DFT results

[derived from the RPA on a second structure type (on r²SCAN's orbitals)] MgPtBi (F-43m): magnitude of the RPA energy difference from the PbFCl-type phase = 92 meV/atom